DFT results

a learned potential, harmonic, at constant volume, on a structure that the potential relaxed and DFT didn't run on Ba3CdN2O (#123) finished: MLIP harmonic CV(298 K) = 159.6 J/(mol K)
a learned potential, harmonic, at constant volume, on a structure that the potential relaxed and DFT didn't run on Mn5Na6Te8 (#5) finished: MLIP harmonic CV(298 K) = 460 J/(mol K)